Compound & Symmetry & Theory & Result \\
\hline
CaAu₂Ga₃ & C2/m & r²SCAN & volume of the unit cell 468.7 Å³; number of formula units Z 4 \\
SnY₄S₇ & P3̄m1 & DFT-LDA & volume of the unit cell (Z = 1) 285.2 Å³; volume per atom 23.77 Å³ \\
Pb₆SeS₅ & P6̄2m & r²SCAN & volume of the unit cell 329.6 Å³; number of formula units Z 1 \\
Ga₂AlPAs₂ & I4̄m2 & GGA-PBEsol & volume of the unit cell 262.4 Å³; number of atoms in the cell 12 \\
Mg₂TaPt₄Si₃ & P4̄m2 & HSE & volume of the unit cell (10 atoms) 167.9 Å³ \\
TiMoAl2Si2 & Amm2 & r²SCAN & volume of the unit cell (Z = 2) 175.0 Å³; volume per atom 14.58 Å³ \\
3C-SiC & - & PET-OMat-S (machine-learned potential) & volume of the unit cell (Z = 4) 83.81 Å³ \\
CaPtAl2 & R3m & PET-OMat-S (machine-learned potential) & volume of the unit cell (hexagonal axes, Z = 3) 260.2 Å³ \\
BaPtIn2 & Cmcm & GGA-PBE & volume of the unit cell 440.8 Å³; number of formula units Z 4 \\
SnSi₅C₆ & Cm & GGA-PBEsol & volume of the unit cell (Z = 2) 269.4 Å³; volume per atom 11.23 Å³ \\
ThSnBr₆ & P3̄1c & r2SCAN+rVV10 & volume of the unit cell 561.1 Å³; number of atoms in the cell 16 \\
Sc₃InO₆ & R3 & GGA-PBEsol & volume of the unit cell (hexagonal axes) 356.6 Å³; number of formula units Z 3 \\
La₂Rh₄Zn₅In & Cmmm & HSEsol & volume of the unit cell 426.9 Å³; number of formula units Z 2; volume per atom 17.79 Å³ \\
A15 Mo₃Ga & - & DFT-LDA & volume of the unit cell (8 atoms) 116.1 Å³ \\
BaScGe & I4/mmm & r²SCAN & volume of the unit cell 365.8 Å³; number of atoms in the cell 12 \\
ScAl₂N₃ & P3̄m1 & PET-MAD-S 1.6+D3(BJ) (machine-learned potential) & volume of the unit cell (12 atoms) 131.2 Å³; volume per atom 10.93 Å³ \\
NiAl7 & I4/mmm & optB86b-vdW & volume of the unit cell 242.8 Å³; number of formula units Z 2 \\
Au₂AgZn & R3̄m & MACE-MPA-0 (machine-learned potential) & volume of the unit cell (hexagonal axes) 208.1 Å³; number of formula units Z 3 \\
ZrO2 & Pca21 & rigid-ion Morse (force field) & volume of the unit cell (12 atoms) 137.0 Å³ \\
CaBiS₂Br & C2/m & PET-MAD-S 1.6+D3(BJ) (machine-learned potential) & volume of the unit cell 538.9 Å³; number of atoms in the cell 20 \\
CsUVO₆ & P2₁/c & r2SCAN+rVV10 & volume of the unit cell 615.6 Å³; number of atoms in the cell 36 \\
NbN & I4₁md & GGA-PBEsol & volume of the unit cell (8 atoms) 85.20 Å³; volume per atom 10.65 Å³ \\
Sn₃CuO₄ & Amm2 & rVV10 & volume of the unit cell (16 atoms) 291.9 Å³ \\
ordered Ge₀.₁₂₅Si₀.₈₇₅ & I4̄2m & SevenNet-0 (machine-learned potential) & volume of the unit cell (16 atoms) 332.1 Å³ \\
Zr₃GeO₈ & I4̄2m & GGA-PBEsol & volume of the unit cell (Z = 2) 261.0 Å³; volume per atom 10.88 Å³ \\
ZrNbGa & P4/nmm & SCAN & volume of the unit cell (6 atoms) 112.6 Å³; volume per atom 18.77 Å³ \\
V₅CrGa₂ & I4/mmm & r²SCAN & volume of the unit cell 213.6 Å³; number of atoms in the cell 16; volume per atom 13.35 Å³ \\
In₅NAs₄ & R3m & GGA-PBEsol & volume of the unit cell (hexagonal axes, Z = 3) 764.3 Å³ \\
Sc₄IrCuZn₂ & R3̄m & PET-MAD-S 1.6 (machine-learned potential) & volume of the unit cell (hexagonal axes) 421.0 Å³; number of formula units Z 3 \\
CuAl2-type Ta₂Ni & - & r²SCAN & volume of the unit cell (12 atoms) 185.4 Å³; volume per atom 15.45 Å³ \\
Hf₃S₄Se₂ & Cm & r2SCAN+rVV10 & volume of the unit cell (18 atoms) 420.6 Å³; volume per atom 23.37 Å³ \\
Li₂BeF₄ & Pnma & r2SCAN+rVV10 & volume of the unit cell (Z = 4) 249.2 Å³ \\